{"compound": "CaNi₂Al₂ intermetallic", "space_group": "P4/nmm", "method": "r2SCAN", "ΔE_hull [meV/atom]": 128, "cohesive energy E_c [eV per atom]": 4.13, "density of states at the Fermi level [per eV per atom]": 0.56, "unrenormalized Sommerfeld coefficient γ_0 [mJ/(mol K²)]": 6.60, "volumetric mass density [g/cm³]": 4.21}
{"compound": "Sc₂ZrAl intermetallic", "space_group": "P4/mmm", "method": "r2SCAN", "ΔE_hull [meV/atom]": 58, "cohesive energy E_c [eV per atom]": 4.58, "density of states at the Fermi level [per eV per atom]": 0.80, "unrenormalized Sommerfeld coefficient γ_0 [mJ/(mol K²)]": 7.52, "volumetric mass density [g/cm³]": 3.98}
{"compound": "ruthenium gallium boride Ru₂GaB", "space_group": "Cmcm", "method": "r2SCAN", "ΔE_hull [meV/atom]": 0.0, "cohesive energy E_c [eV per atom]": 5.76, "density of states at the Fermi level [per eV per atom]": 0.31, "unrenormalized Sommerfeld coefficient γ_0 [mJ/(mol K²)]": 2.96, "volumetric mass density [g/cm³]": 9.93}
{"compound": "silver copper fluoride AgCu₇F₁₂", "space_group": "Im-3", "method": "r2SCAN", "ΔE_hull [meV/atom]": 83, "cohesive energy E_c [eV per atom]": 3.60, "density of states at the Fermi level [per eV per atom]": 0.57, "unrenormalized Sommerfeld coefficient γ_0 [mJ/(mol K²)]": 27.0, "volumetric mass density [g/cm³]": 5.61}